DFT-HSE06 gives UPS (P4/nmm) a total magnetic moment per formula unit of 2.14 μ_B. DFT-r2SCAN predicts that Zr2SnO6 (P4_2/mnm) has a total magnetic moment per formula unit of 0.00 μ_B. DFT-r2SCAN predicts that Th2CuAu3 (P6/mmm) has a total magnetic moment per formula unit of 0.00 μ_B. r2SCAN+rVV10 gives Zr2CuSi2PSe (P4/nmm) a total magnetic moment per formula unit of 0.00 μ_B. DFT-r2SCAN predicts that Na3MnNi2O6 (C2/m) has a total magnetic moment per formula unit of 0.00 μ_B. r2SCAN+U predicts that RbMnHfF7 (Cmcm) (remark: the magnetic order is undecided) has a total magnetic moment per formula unit of 5.0 μ_B. DFT-PBE gives Cr3Si-type Ta3Pt a total magnetic moment per formula unit of 0.00 μ_B. DFT-r2SCAN predicts that calcium fluorotitanate (R-3) has a total magnetic moment per formula unit of 0.00 μ_B. DFT-PBEsol gives Co3Pd4Ni3 (Cm) (remark: another spin order may be lower) a total magnetic moment per formula unit of 8.96 μ_B. r2SCAN+rVV10 gives K2AgRhI6 (P-3m1) a total magnetic moment per formula unit of 0.00 μ_B. r2SCAN+U gives FeOBr (Pca21) a total magnetic moment per formula unit of 0.00 μ_B. DFT-PBE gives NiAg (Cmmm) a total magnetic moment per formula unit of 0.31 μ_B. DFT-r2SCAN gives Sc2MnNi2Ga (P-3m1) (remark: the magnetic order is undecided) a total magnetic moment per formula unit of 0.00 μ_B. DFT (LDA) predicts that TiMn2B6 (R-3m) (remark: another spin order may be lower) has a total magnetic moment per formula unit of 3.32 μ_B. DFT-r2SCAN predicts that VWSn2 (Cmmm) has a total magnetic moment per formula unit of 0.00 μ_B. DFT-r2SCAN predicts that Lu3Zn2P3O2 (P3m1) has a total magnetic moment per formula unit of 0.00 μ_B.